Task: estimate the r²SCAN+rVV10 and PBEsol+U result for MnPSe3 (R-3).
Answer: static εr 11.4

Q: What does r²SCAN give for CaSb2O4 (P42/mbc)?
A: The avg. Bader charge (Ca) is 1.58 e, the avg. Bader charge (Sb) is 1.88 e and the avg. Bader charge (O) is -1.34 e.